First-principles data

spinel CoNi2O4 [Fd-3m]
functional: r²SCAN
net magnetic moment per formula unit: 1.00 μB

orthorhombic Cu3GeS4 [Pmn2_1]
functional: r²SCAN
net magnetic moment: 0.00 μB per formula unit

tetragonal NbSi2TiY2 [P-4m2]
functional: HSE06
total spin moment: 0.31 μB per formula unit

tetragonal CdMgTe4Zn2 [I-4]
functional: HSE06
net magnetic moment: 0.00 μB per formula unit

tetragonal CrHf4N5 [I4/m]
functional: LDA
remark: another spin order may be lower
total spin moment per formula unit: 2.17 μB

LaCoNiP2 [I-4m2]
functional: PBEsol
magnetic moment per formula unit: 1.10 μB

orthorhombic BaSi2Tc4 [Cmmm]
functional: PBE
magnetic moment: 0.00 μB/formula unit

trigonal HfS6TiV [P312]
functional: vdW-DF-C09
remark: another spin order may be lower
magnetic moment: 0.96 μB per formula unit

orthorhombic AuBGaNb5 [Fmmm]
functional: PBE
total magnetic moment per formula unit: 0.00 μB

monoclinic Ba2CuO8P2 [C2/m]
functional: HSE06
total magnetic moment per formula unit: 0.00 μB

trigonal Br6CdMn2 [P-31m]
functional: BEEF-vdW
remark: other calculations of this phase find no net moment
magnetic moment per formula unit: 10.00 μB

rhombohedral Br2P2TiZr2 [R-3m]
functional: r²SCAN+rVV10
total magnetic moment: 0.00 μB per formula unit

Hf5Pb3 [P63/mcm]
functional: r²SCAN
total magnetic moment: 0.00 μB/formula unit

orthorhombic Au3Ba2Cs [Cmcm]
functional: r²SCAN
net magnetic moment: 0.00 μB per formula unit

monoclinic Ge2O11Rb3U2 [P2_1/c]
functional: r²SCAN+U
net moment: 1.00 μB per formula unit

cubic CoGa2Ni [Fm-3m]
functional: r²SCAN+rVV10
magnetic moment: 1.4 μB per formula unit